{"formula": "ordered Sn0.125Si0.875", "sg": "R3m, no. 160", "xc": "DFT-PBE", "volume of the unit cell (hexagonal axes, 24 atoms) [Å³]": 532.9}
{"formula": "Mg3HgO4", "sg": "Pmmm", "xc": "DFT-PBEsol", "volume of the unit cell (8 atoms) [Å³]": 86.77}
{"formula": "ordered Ga0.75Al0.25As0.75Sb0.25", "sg": "R3m, no. 160", "xc": "GFN1-xTB (tight binding)", "volume of the unit cell (hexagonal axes) [Å³]": 590.0, "number of atoms in the cell": 24, "volume per atom [Å³]": 24.58}
{"formula": "K2MnVO4", "sg": "Pc, no. 7", "xc": "r²SCAN+U", "volume of the unit cell (Z = 2) [Å³]": 261.0}
{"formula": "potassium calcium bromide (KCaBr3)", "sg": "Cmcm, no. 63", "xc": "mBEEF", "volume of the unit cell [Å³]": 669.4, "number of atoms in the cell": 20}
{"formula": "ordered Sn0.8Ge0.2Se0.2Te0.8", "sg": "R3m, no. 160", "xc": "DFT-PBEsol", "volume of the unit cell (hexagonal axes) [Å³]": 873.3, "number of atoms in the cell": 30, "volume per atom [Å³]": 29.11}
{"formula": "ZrSiGe2", "sg": "P3m1, no. 156", "xc": "PET-MAD-S 1.6 (machine-learned potential)", "volume of the unit cell (Z = 1) [Å³]": 101.2, "volume per atom [Å³]": 25.29}
{"formula": "RaSeS", "sg": "Fmmm", "xc": "r²SCAN+rVV10", "volume of the unit cell [Å³]": 755.5, "number of formula units Z": 8}
{"formula": "Ba3SrSn8", "sg": "Pmn21", "xc": "DFT-PBEsol", "volume of the unit cell (24 atoms) [Å³]": 801.8, "volume per atom [Å³]": 33.41}
{"formula": "Sn2BiTaO6", "sg": "Pmm2", "xc": "rev-vdW-DF2", "volume of the unit cell [Å³]": 165.7, "number of atoms in the cell": 10}
{"formula": "CoNiAlSi2", "sg": "Cm", "xc": "SevenNet-0 (machine-learned potential)", "volume of the unit cell [Å³]": 126.8, "number of atoms in the cell": 10}
{"formula": "GaPaCl6", "sg": "R3, no. 146", "xc": "DFT-r2SCAN", "volume of the unit cell (hexagonal axes) [Å³]": 821.3, "number of formula units Z": 3}
{"formula": "Sc2SnN", "sg": "P6_3/mmc, no. 194", "xc": "PET-OMat-S (machine-learned potential)", "volume of the unit cell [Å³]": 137.5, "number of formula units Z": 2}
{"formula": "Ca8Bi3SbO2", "sg": "Amm2, no. 38", "xc": "DFT (LDA)", "volume of the unit cell [Å³]": 690.8, "number of atoms in the cell": 28}
{"formula": "IrPtSi2", "sg": "P21/m", "xc": "DFT-PBE", "volume of the unit cell (Z = 2) [Å³]": 119.4}
{"formula": "ordered Ba0.5Sr0.5InP", "sg": "P-3m1, no. 164", "xc": "DFT (LDA)", "volume of the unit cell (6 atoms) [Å³]": 166.1, "volume per atom [Å³]": 27.68}